Simulation summary

crystal & space group & theory & remark & result \\
\hline
Ruddlesden-Popper Sr2SnO4 & I4/mmm & GGA-PBEsol & - & cell volume (Z = 2) 207.3 Å³ \\
CaZnF4 & P4/mmm & GGA-PBE & - & cell volume (6 atoms) 74.55 Å³ \\
Sr2ZrRuO6 & P4/mmm & GGA-PBEsol & not the ground state & cell volume (10 atoms) 129.9 Å³ \\
Hf3B4 & Immm & HSEsol & - & cell volume 159.8 Å³; number of atoms in the cell 14 \\
PbS & Pm-3m & r²SCAN+D3(BJ) & - & cell volume (2 atoms) 46.95 Å³; volume per atom 23.48 Å³ \\
Ca4ScGa5O13 & I-4 & GGA-PBEsol & doubtful: the cells may differ in a second way, such as a distortion that only some of them made, so their differences needn't come from the stated change & cell volume (46 atoms) 701.9 Å³; volume per atom 15.26 Å³ \\
LaAgZn2 & Pnma & r²SCAN & - & cell volume 333.2 Å³; number of atoms in the cell 16; volume per atom 20.82 Å³ \\
Fe2PbO4 & Fd-3m & r²SCAN & not the ground state & cell volume 728.9 Å³; number of formula units Z 8; volume per atom 13.02 Å³ \\
Ru2AlSb & Fm-3m & r²SCAN & - & cell volume 237.9 Å³; number of atoms in the cell 16 \\
RuNiP & P-62m & r²SCAN & - & cell volume (9 atoms) 104.7 Å³ \\
cubic HgF2 & - & optB86b-vdW & - & cell volume 174.0 Å³; number of formula units Z 4; volume per atom 14.50 Å³ \\
BiPtTe & Pmn21 & r²SCAN+rVV10 & - & cell volume (Z = 2) 156.3 Å³ \\
Co5Cu3 & P-6m2 & GGA-PBE & - & cell volume 90.14 Å³; number of atoms in the cell 8; volume per atom 11.27 Å³ \\
Na3Cu2FeO6 & C2/m & r²SCAN+U & - & cell volume 245.5 Å³; number of atoms in the cell 24 \\
In2GaAlSb2As2 & Cm & r²SCAN & - & cell volume 458.6 Å³; number of formula units Z 2 \\
orthorhombic Sb2S3 & - & revPBE & it relaxed far from the starting structure & cell volume (20 atoms) 688.0 Å³ \\
BaSrHf2O6 & P4/mmm & GGA-PBE & - & cell volume 145.9 Å³; number of formula units Z 1 \\
Gd2AuBi4 & P-4m2 & SevenNet-0 (machine-learned potential) & - & cell volume (Z = 1) 204.9 Å³ \\
InGaAlSb3 & P3m1 & PET-OMat-S (machine-learned potential) & - & cell volume 193.4 Å³; number of atoms in the cell 6 \\
KLiS & P4/nmm & HSE & - & cell volume 129.5 Å³; number of formula units Z 2 \\
Al5InN6 & P4/mmm & PET-OMAD-S (machine-learned potential) & - & cell volume 110.1 Å³; number of atoms in the cell 12 \\
In5BP4Sb2 & Cm & r²SCAN & - & cell volume (Z = 2) 618.9 Å³; volume per atom 25.79 Å³ \\
CSi7 & I-42m & GGA-PBEsol & - & cell volume 272.5 Å³; number of atoms in the cell 16 \\
KCO2(NO3) & P1 & r²SCAN & - & cell volume (Z = 1) 127.8 Å³ \\
IrCuAl2 & Fm-3m & r²SCAN & - & cell volume (16 atoms) 213.0 Å³ \\
GeSiC & Cm & HSE & - & cell volume 169.4 Å³; number of atoms in the cell 12; volume per atom 14.12 Å³ \\
OsBiSb & Pmn21 & r²SCAN & - & cell volume (Z = 2) 137.8 Å³ \\
CaMgAsI & Pmm2 & LDA & - & cell volume (Z = 1) 137.2 Å³; volume per atom 34.29 Å³ \\
LaCuAuGe2 & F222 & GGA-PBEsol & - & cell volume 380.2 Å³; number of formula units Z 4 \\
Fe2Co2PtNi & P-3m1 & r²SCAN & - & cell volume 72.62 Å³; number of formula units Z 1; volume per atom 12.10 Å³ \\
NiAuF4 & P2/m & r²SCAN+U & - & cell volume 79.68 Å³; number of atoms in the cell 6 \\
K2CuGa3Se6 & C2/c & rev-vdW-DF2 & - & cell volume (96 atoms) 2537 Å³ \\